First-principles data

CdY4Zn2Al (R-3m)
functional: HISS
unit cell volume (hexagonal axes, Z = 3): 576.8 Å³

GaYN (P4/nmm, tetragonal)
functional: r2SCAN meta-GGA
unit cell volume: 91.68 Å³
number of atoms in the cell: 6

LiNiPO4 (lithium nickel phosphate) (Cc, monoclinic)
functional: r2SCAN+U
unit cell volume: 284.2 Å³
number of formula units Z: 4
volume per atom: 10.15 Å³

Li4Ge4TaNb3O20 (Pm, monoclinic)
functional: SevenNet-l3i5 (machine-learned potential)
unit cell volume: 409.0 Å³
number of atoms in the cell: 32

ScZn2LiSe4 (I-42m, tetragonal)
functional: r2SCAN meta-GGA
unit cell volume: 389.1 Å³
number of atoms in the cell: 16

Cd2Na2RbF7 (I4/mmm, tetragonal)
functional: r2SCAN meta-GGA
unit cell volume: 371.3 Å³
number of atoms in the cell: 24

PaB2 (P6/mmm, hexagonal)
functional: r2SCAN meta-GGA
unit cell volume (3 atoms): 35.91 Å³

CuAu-ordered AgInSe2 (P-4m2)
functional: HSE06 hybrid DFT
unit cell volume (Z = 1): 112.8 Å³

Gd3Na2InS6 (C2/m)
functional: HSE06 hybrid DFT
unit cell volume (24 atoms): 594.0 Å³

CrLiSe2 (R3m, rhombohedral)
functional: HSE12s
unit cell volume (hexagonal axes): 241.4 Å³
number of atoms in the cell: 12

ordered Sn0.5Si0.5O2 (Cmmm, orthorhombic)
functional: PET-OMAD-S (machine-learned potential)
unit cell volume (12 atoms): 119.2 Å³

PtPdCo3 (Imm2)
functional: MACE-MPA-0 (machine-learned potential)
unit cell volume: 130.5 Å³
number of formula units Z: 2